Computed values

| formula | space group | case | functional | remark | result |
|---|---|---|---|---|---|
| Rb3AsO3S | P21/m | - | r2SCAN | - | principal component of the electric field gradient at the arsenic site 5.68 ×10²¹ V/m²; As quadrupolar asymmetry parameter ηQ 0.23; modulus of the arsenic nuclear quadrupole coupling e²Qq/h 42.7 MHz; position of the highest-frequency peak in the arsenic NQR spectrum 21.6 MHz; principal component of the electric field gradient at the sulfur site 17.8 ×10²¹ V/m²; S quadrupolar asymmetry parameter ηQ 0.02 |
| a-N-Si (42.9 at.% Si, balance N) | - | Au_i | HSE06 | this method missed its lab check in oxides; a learned potential made the glass | site-to-site standard deviation of the vertical transition level (+2 → +1) relative to the valence band maximum 0.43 eV; site-to-site standard deviation of the vertical transition level (0 → +1) relative to the valence band maximum 0.64 eV; site-to-site standard deviation of the vertical transition level (0 → -1) relative to the valence band maximum 0.65 eV; site-to-site standard deviation of the vertical transition level (-1 → 0) relative to the valence band maximum 0.45 eV |
| monoclinic Ag1 Cl8 Mn1 Pb2 | P2/m, monoclinic | - | r²SCAN+U+rVV10 | - | modulus of the manganese nuclear quadrupole coupling e²Qq/h 8.07 MHz; position of the highest-frequency peak in the manganese NQR spectrum 2.21 MHz |
| monoclinic Ba1 F1 Mg1 O4 P1 | C2/c, monoclinic | - | r2SCAN | doubtful | hole effective mass (harmonic mean over directions) 2.282 m0 |
| rhombohedral Ag1 In2 Mg1 | R-3m, rhombohedral | - | r2SCAN | - | Ag 4d partial density of states at the Fermi level per eV per Ag atom 0.062; In 5s partial density of states at the Fermi level per eV per In atom 0.11; In 5p partial density of states at the Fermi level per eV per In atom 0.42 |
| NbTe3 | Cmcm | - | vdW-DF-cx | - | volume 26 Å3/atom |
| orthorhombic Al1 H6 Mg1 Rb1 | Imma, orthorhombic | - | r2SCAN | - | modulus of the magnesium nuclear quadrupole coupling e²Qq/h 5.28 MHz; position of the highest-frequency peak in the magnesium NQR spectrum 1.54 MHz; principal component of the electric field gradient at the aluminum site 1.56 ×10²¹ V/m²; Al quadrupolar asymmetry parameter ηQ 0.02; modulus of the aluminum nuclear quadrupole coupling e²Qq/h 5.54 MHz; position of the highest-frequency peak in the aluminum NQR spectrum 1.66 MHz |
| tetragonal Bi1 Mn1 Na1 | P4/nmm, tetragonal | Mn_i⁰, 24-atom cell, chemical potentials of the pure elements | r2SCAN | doubtful: it includes the strain energy of another functional's geometry | defect formation energy 2.6 eV |
| tetragonal Ag2 Sn2 Sr1 | I4/mmm, tetragonal | - | r2SCAN | - | stiffness matrix element C11 69.3 GPa; stiffness matrix element C12 39.8 GPa; stiffness matrix element C13 52.7 GPa; stiffness matrix element C33 75.2 GPa; stiffness matrix element C44 16.2 GPa; stiffness matrix element C66 22.2 GPa |
| monoclinic S6 V2 W1 | C2/m, monoclinic | - | r²SCAN+rVV10 | - | principal component of the electric field gradient at the vanadium site -4.42 ×10²¹ V/m²; V quadrupolar asymmetry parameter ηQ 0.26; modulus of the vanadium nuclear quadrupole coupling e²Qq/h 5.56 MHz; position of the highest-frequency peak in the vanadium NQR spectrum 1.18 MHz; principal component of the electric field gradient at the tungsten site -22.3 ×10²¹ V/m²; W quadrupolar asymmetry parameter ηQ 0.36 |
| cubic Ir1 Mg1 Rh1 Zr1 | F-43m, cubic | - | r2SCAN | - | stiffness matrix element C11 275 GPa; stiffness matrix element C12 130 GPa; stiffness matrix element C44 89.6 GPa |
| tetragonal Ca2 Ga1 Pt7 Si3 | I-4m2, tetragonal | As_Si (5-fold site), 1 in every 6 substituted | HSE06 | - | average DOS within approximately ±0.4 eV of the Fermi level 0.249 states/eV per atom |